Simulation summary

Ca₃ScRhO₆ in No. 167 | r²SCAN | Frohlich constant for electrons: 5.73 | dimensionless Fröhlich hole–phonon coupling constant: 3.19 | hole polaron stabilization energy: 205 meV | hole polaron effective mass: 3.6 m₀ | effective LO phonon energy ħω_LO: 62 meV
Pt₄Al₃Sn₅ in No. 215 | PET-OMAD-S (machine-learned potential) | formation enthalpy: -0.61 eV atom⁻¹
Cr₃Se₄ in No. 148 | r²SCAN (remark: doubtful: the average over energy may be far from the value at the Fermi level itself, and can even change the other way) | electronic density of states near the Fermi level (within about 0.4 eV): 0.697 states/eV per atom
Ca₆GeO₈ in No. 225 | r²SCAN | dE_g/dP: 33.4 meV/GPa | calculated dE_g/d ln V: -3.87 eV | calculated volume deformation potential of the minimum direct band gap: -3.41 eV | K: 116 GPa
ScInS₂ in No. 164 | SG4 | elastic modulus C33: 114.8 GPa | elastic modulus C44: 14.33 GPa | polycrystalline Poisson's ratio ν (Hill average): 0.311 | longitudinal sound speed in the polycrystalline material: 4.418 km s⁻¹ | speed of sound (shear waves, polycrystal): 2.316 km s⁻¹ | Debye temperature ΘD from the average sound velocity: 276.5 K
cubic Yb₄As₃ | r2SCAN+rVV10 | electronic density of states at the Fermi level N(EF): 2.07 per eV per atom
AuMnO2 in C2/m | HSE06 (remark: not the ground state) | calculated band gap Eg: 1.09 eV
Sr₂PdIrO₆ in No. 12, at a temperature of 600 K | r²SCAN | κL along a in a single 100 nm grain: 1.7 W/(m·K) | single-grain lattice thermal conductivity κl (b axis, 100 nm grain): 2.5 W/(m·K) | lattice contribution to the thermal conductivity along c within one grain of size 100 nm: 2.9 W/(m·K)
Tl₂CeCl₆ in No. 14 | r2SCAN+rVV10 | hull distance: 18 meV atom⁻¹ | cohesive energy Ec: 3.73 eV atom⁻¹ | volumetric mass density: 4.73 g cm⁻³ | SOC-corrected formation energy: -1.805 eV atom⁻¹
Mg₃NiO₄ in No. 65 | HSE06 | calculated direct gap Eg^dir: 5.40 eV
Sc6Ti2O13 in Amm2, (201) surface | r²SCAN (remark: may be polar) | surface energy: 1.20 J m-2
CsRb₂Ga₉ in No. 119 | r²SCAN | hull distance: 4 meV atom⁻¹ | cohesive energy Ec: 2.53 eV atom⁻¹ | volumetric mass density: 5.13 g cm⁻³
Ag₃TcBr₂Cl₆ in No. 12 | r2SCAN+rVV10 | formation enthalpy: -0.74 eV atom⁻¹
Y₂MnRe₃Al₄C₂ in No. 69 | MACE-MPA-0 (machine-learned potential) | lowest ω_opt(Γ) (< 0 if imaginary): 43.78 cm⁻¹
Cs2IrBr2F4 in I4/mmm | r2SCAN+rVV10 | EFG Vzz (Cs): 9.31 ×10²¹ V/m² | Cs quadrupolar asymmetry parameter ηQ: 0.00 | abs(CQ) for Cs: 0.772 MHz | highest ν_NQR(Cs): 0.165 MHz | EFG Vzz (Br): 45.8 ×10²¹ V/m² | Br quadrupolar asymmetry parameter ηQ: 0.00
ordered Mg₀.₉₃₇₅Zn₀.₀₆₂₅O in No. 123, holes | r2SCAN + spin-orbit coupling | thermoelectric power at 900 K and a carrier density of 1e+18 cm⁻³: 790 uV/K | thermoelectric power at 900 K and a carrier density of 1e+19 cm⁻³: 592 uV/K | thermoelectric power at 900 K and a carrier density of 1e+20 cm⁻³: 394 uV/K | thermoelectric power at 900 K and a carrier density of 1e+21 cm⁻³: 206 uV/K
In4GaN2Sb3 in R3m | r²SCAN | lowest ω_opt(Γ) (< 0 if imaginary): 24.40 cm⁻¹
La3Ni4Zn4 in Immm | r²SCAN | minimum nickel–zinc bond distance d_min: 2.51 Å | minimum lanthanum–nickel bond distance d_min: 2.93 Å
Co₅Sn₇ in No. 107 | r²SCAN | max. atomic moment: 0.90 μ_B | μ_0M_s: 0.00 T | magnitude of the spin polarization at the Fermi level: 0.00 % | energy change from FM to the most stable non-FM ordering: -22 meV per magnetic atom
Na₄OsO₅ in No. 79 | HSE06 | calculated band gap Eg: 1.61 eV
Hf3TiS6Se2 in Cm, sheet, 1 layer | HSE06+D3 | cleavage energy: 0.24 J m-2
Zr₂Ni₃ in No. 64 | HSE06 | electronic density of states near the Fermi level (within about 0.2 eV): 0.770 states/eV per atom
CaTiV(PO₄)₃ in No. 9 | r2SCAN+U | average Bader charge of Ca: 1.69 e | average Bader charge of Ti: 2.49 e | average Bader charge of V: 2.09 e | average Bader charge of P: 3.91 e | average Bader charge of O: -1.50 e
AgZn2WO6 in C2/m | r²SCAN | electron density-of-states effective mass: 8.1 m₀ | effective density of states at the conduction band edge at room temperature: 5.8e+20 cm⁻³ | energy offset of the next same-spin conduction band: 1.65 eV | effective hole mass: 8.3 m₀ | mdh*: 5.9 m₀ | effective density of states for holes at room temperature: 3.6e+20 cm⁻³